First-principles data

With r2SCAN, we obtain for PdPtAu6 [P4/mmm] a real dielectric function ε1(633 nm) of -7.1 and an Im(ε) at 633 nm of 14. Calculations on C14H10N4S4 [C2/m] (uniaxial strain ε = -1.2% along [001]) with rVV10 yield a DOS within ~0.4 eV of EF of 0.178 states/eV per atom, a strain energy per atom of 0.250 meV atom⁻¹ and a uniaxial normal stress (compression negative) of -0.658 GPa.